Simulation summary

crystal; symmetry; method; remark; result
HfAg2F6; P-62m; r2SCAN; -; "electron Frohlich coupling 3.06; electron polaron binding 136 meV; electron polaron mass 1.0 m_e; mean longitudinal polar phonon 42 meV"
NpAg3Cs4Br12; Im-3m; r2SCAN+U; -; "plasma frequency 1.32 eV; rms Fermi velocity 3.54 ×10⁵ m/s; resistivity times mean free path 102 ×10⁻¹⁶ Ω m²; spin polarisation of current 4 %"
BiY4Sb2As; P2/m; r2SCAN+rVV10; -; elastic constant (C46) 19.3 GPa
UK2I5; Pnma; r2SCAN+U; -; net moment 0.38 μB per atom
Au2HfMg; Fm-3m; AM05; -; volume 18.0 Å³ per atom
V6Al2C; Immm; PET-OMat-S (machine-learned potential); doubtful; lowest optical phonon at the zone centre (negative if imaginary) 107.2 cm⁻¹
ReTb3O7; Amm2; r2SCAN shifted to the HSE06 gap; 4f levels left out; "calculated onset above band gap 0.06 eV; onset of direct absorption at 10 per μm 2.63 eV; direct absorption at 589 nm 2.5 per μm; efficiency of an ideal solar cell 0.5 μm thick by direct absorption 21.8 %"
Sn2Pd2Mg5; Cmce; r2SCAN; -; "mean Bader basin volume (Mg) 7.3 Å³; mean Bader basin volume (Pd) 35.7 Å³; mean Bader basin volume (Sn) 39.8 Å³"